First-principles data

Crystal	Space group	System	Theory	Remark	Net moment [μB per atom]
Na3Pd12Ag	Im-3m	-	r²SCAN	the magnetic order is undecided	0.1
cubic Cs	Im-3m, #229	-	HSE	-	0.0
tetragonal Sr7Bi3O2	I4/mmm, #139	-	r²SCAN+rVV10	-	0.0
cubic Ca3Cr2Ti3O12	Ia-3d, #230	-	r²SCAN+U	-	0.1
orthorhombic ReFe2Si3	Cmmm, #65	same cell size and shape as MnFe2Si3	r²SCAN	-	0.7
orthorhombic TiNb2V9B8C4	Cmmm, #65	-	r²SCAN	-	0.0
tetragonal Fe3Co3Ni	I4mm, #107	(110)-oriented surface, 6.9 Å thick layer	r²SCAN+rVV10	-	2.2
orthorhombic CrPSiO	Pmc2_1, #26	up-down-up-down spin configuration	GGA-PBEsol	-	0.0
Ba4Cu2Sc2O9	Pmmm	-	r²SCAN	the magnetic order is undecided	0.0
orthorhombic CrCo5Ir6	Immm, #71	-	r²SCAN	-	0.9
monoclinic Sr8Cu4Mn6O15S4	C2/m, #12	-	r²SCAN+rVV10	the magnetic order is undecided	0.2
tetragonal Pr2Zr2O5S2	I4/mmm, #139	at 5 gigapascals	HSE	-	0.4
tetragonal ThAgAsO	P4/mmm, #123	-	r²SCAN	-	0.0
monoclinic CuZnGaTe3	Cm, #8	-	r²SCAN+rVV10	-	0.0
orthorhombic Mo3B	Pnma, #62	-	r²SCAN	-	0.0
Tl4MnCl6	P4/mnc	-	r²SCAN+U+rVV10	-	0.0